First-principles data

When LaY5Se6 (C2/m) is calculated with DFT-r2SCAN, the energy above hull (E_hull) is 8 meV atom⁻¹, the cohesive energy Ec is 5.35 eV/atom, the electronic DOS g(EF) is 0.53 per eV per atom, the unrenormalised electronic heat capacity coefficient is 15.0 mJ/(mol K²) and the ρ is 5.94 g/cm³.

In the lab, Nb3Au (Pm-3n) shows a Sommerfeld coefficient of 22.84 mJ/(mol K²) (A15). We ran DFT-r2SCAN on Nb3Au (Pm-3n) and found that its energy above hull (E_hull) is 5 meV atom⁻¹, its cohesive energy Ec is 5.81 eV/atom, its electronic DOS g(EF) is 1.39 per eV per atom, its unrenormalised electronic heat capacity coefficient is 13.08 mJ/(mol K²), its ρ is 11.12 g/cm³ and its ΔEf with SOC is -0.162 eV/atom.

When CaAgAuSn (F-43m) is calculated with DFT-r2SCAN, the energy above hull (E_hull) is 137 meV atom⁻¹, the cohesive energy Ec is 3.37 eV/atom, the electronic DOS g(EF) is 0.26 per eV per atom, the unrenormalised electronic heat capacity coefficient is 2.48 mJ/(mol K²), the ρ is 8.98 g/cm³ and the ΔEf with SOC is -0.462 eV/atom.

We ran DFT-r2SCAN on MnNi5Ge (P4/mmm) and found that its energy above hull (E_hull) is 115 meV atom⁻¹, its cohesive energy Ec is 4.46 eV/atom, its electronic DOS g(EF) is 0.69 per eV per atom, its unrenormalised electronic heat capacity coefficient is 11.41 mJ/(mol K²) and its ρ is 8.31 g/cm³.